Calculated properties

When RbNaAgCl₃ in P2₁/m, monoclinic is calculated with r²SCAN+rVV10, the b-axis hole mass mh,b is 1.3 m_e. When CaNi2Al3 in Cmcm is calculated with r²SCAN, the rigidity modulus is 47.6 GPa, the modulus of elasticity in tension is 122 GPa, the ν is 0.28, the crystal density is 4.00 g/cm3, the modulus of hydrostatic compression is 86.0 GPa and the elastic anisotropy (universal index) is 1.5. We ran r²SCAN on Sr₂LaO₃ in I4/mmm, tetragonal and found that its crystal density is 5.86 g/cm3 and its density of states at the Fermi level is 0.234 per eV per atom. We ran PBEsol on Sc5Y3N8 in P4mm and found that its E_form is -1.9 eV per atom. When a Cu antisite on the Zn site (Cu_Zn) in wurtz-stannite Cu₂ZnSiS₄ (growth conditions giving the lowest defect formation energy) is calculated with r²SCAN with HSE06 band edges, the midgap formation energy is -0.45 eV. We ran r²SCAN+rVV10 shifted to the HSE06 gap on C₆H₁₀Br₂Cl₂CuN₈ in P2₁/c, monoclinic and found that its refractive index in the long-wavelength limit is 1.81, its electronic dielectric constant is 3.26, its optical constant n at 589 nm is 1.88, its Δn (long-wavelength limit) is 0.110, its birefringence Δn at 589 nm is 0.123 and its lowest photon energy with direct absorption coefficient α_dir ≥ 1 μm⁻¹ is 2.84 eV. We ran PET-MAD-S 1.6 (machine-learned potential) on Ag₃PS₄ in Pmn2₁, orthorhombic (-1% biaxial strain parallel to (100)) and found that its E_strain is 1.017 meV per atom and its average of the two in-plane principal stresses (tension taken as positive) is -0.774 GPa. We ran r²SCAN on Ag₂ZnSnS₄ in I4̄2m, tetragonal and found that its hole polaron coupling constant α is 0.75 and its Fröhlich coupling constant αe is 0.34. We ran r²SCAN on MgSeO₄ in I4̄, tetragonal and found that its softest optical mode frequency at q = 0 (negative if unstable) is 99.79 cm⁻¹, its average electronic part of the relative permittivity is 2.111, its direction-averaged n(0) is 1.453 and its extraordinary minus ordinary refractive index is 0.004. We ran r²SCAN+D3(BJ) on PdPtSn₂S₈ in P1̄, triclinic (+1.2% biaxial strain parallel to (100)) and found that its mean atomic volume is 21 Å^3/atom. We ran LMBJ on GaB3N4 in P-43m and found that its electron band mass is 0.51 m_e. We ran r²SCAN+U on Ni₃O₄ in Cmmm, orthorhombic (at a temperature of 600 K) and found that its phononic part of the thermal conductivity for heat flow along the crystallographic a axis is 7.5 W m-1 K-1, its b-direction phonon thermal conductivity kph is 8.2 W m-1 K-1 and its lattice thermal conductivity along the c axis is 16 W m-1 K-1. When a free-standing 2D crystal of VSn₂S₆ in R3̄, rhombohedral (2-layer) is calculated with PBEsol+DMFT, the maximum dynamically screened moment of a d shell in the paramagnetic state is 0.486 μ_B, the largest instantaneous d-shell moment m_inst is 1.827 μ_B and the quasiparticle mass renormalisation is 1.378. We ran r²SCAN+rVV10 with HSE06 band edges on a zinc-blende beryllium telluride (111)B/fergusonite praseodymium niobate (221̄) stack (remark: 4f levels left out) and found that its valence band offset of the film with respect to the substrate is 4.01 eV and its conduction band offset of the film with respect to the substrate is 1.16 eV. When Pd(111) on Li3PO4(110) (lithiophosphate structure) is calculated with r²SCAN+rVV10 (remark: this method failed a lab check: a work of adhesion's change between two substrates), the ideal work of separation is 0.65 J/m^2, the work of adhesion Wad (at most 2γ_metal) is 0.65 J/m^2 and the contact angle θ is 131 degrees. When Mg₄ZrTa₃N₈ in R3̄m, rhombohedral is calculated with r²SCAN, the density of states at the Fermi level with spin-orbit coupling is 0.23 per eV per atom and the E_coh (SOC) is 5.92 eV per atom.